With r2SCAN+U, we obtain for triclinic MnV(PO$_{4}$)$_{2}$F$_{2}$ in P$\bar{1}$ a shear modulus μ of 39.5 GPa, a modulus of elasticity of 96.9 GPa, a Poisson's ratio of 0.23, a crystallographic density D$_{x}$ of 3.33 g/cc, a K of 54.9 GPa and a universal elastic anisotropy index of 2.9.